{"compound": "TiS2I2", "space_group": "P-1", "system": "sheet, 1 layer", "method": "DFT-r2SCAN", "calculated min. direct gap [eV]": 1.168}
{"compound": "Li2MgCl4", "space_group": "Cmmm", "method": "RS-DDH", "calculated min. direct gap [eV]": 8.773}